Computed values

Calculations on a S<sub>O</sub> center in β-TeO<sub>2</sub> (space group No. 61) (8c site (0.21, 0.08, 0.67), most favorable growth conditions for this defect) with r²SCAN+rVV10 with HSE06 band edges (remark: further charges may be stable) yield a formation energy E<sub>f</sub> of the defect with charge +4 for a Fermi level at the top of the valence band of -1.57 eV, a formation energy E<sub>f</sub> of the defect with charge +1 for a Fermi level at the top of the valence band of 1.23 eV and a formation energy E<sub>f</sub> of the defect with charge 0 for a Fermi level at the top of the valence band of 1.94 eV.
Calculations on Pnma PtSi(101) on a F-43m BP(110) substrate with r²SCAN+rVV10 yield a shortest interfacial contact distance of 2.04 angstrom and an interfacial dipole energy of -0.15 eV.
Calculations on glassy Si<sub>0.412</sub>C<sub>0.235</sub>N<sub>0.353</sub>:H (15 at.% H, mass density 2.798 g cm⁻³) with DFT (r2SCAN) (remark: a learned potential made the glass) yield a static dielectric constant of 8.531.
Calculations on FrTlI<sub>2</sub> (space group No. 166) with r²SCAN+rVV10 shifted to the HSE06 gap yield a zero-frequency electronic refractive index of 1.99, a clamped-ion dielectric permittivity ε(∞) of 3.95, a real part of the complex refractive index at 589 nm of 2.07, a birefringence Δn at long wavelengths of 0.027, a birefringence at 589 nm of 0.036 and an Abbe value of 17.